Calculated properties

| Crystal | Space group | System | Theory | Remark | Thermopower at room temperature for a doping level of 1e+18 cm⁻³ [uV/K] | Thermopower at room temperature for a doping level of 1e+19 cm⁻³ [uV/K] | Thermopower at room temperature for a doping level of 1e+20 cm⁻³ [uV/K] | Thermopower at room temperature for a doping level of 1e+21 cm⁻³ [uV/K] |
|---|---|---|---|---|---|---|---|---|
| SrTeO3 | P21/c | holes | r²SCAN + SOC | The holes are so heavy that they may hop rather than move in bands, which the calculation assumes | 761 | 562 | 365 | 171 |
| monoclinic SrVO2(PO4) | No. 14 | valence-band holes | HSE06 + SOC | The holes are so heavy that they may hop rather than move in bands, which the calculation assumes | 671 | 473 | 278 | 109 |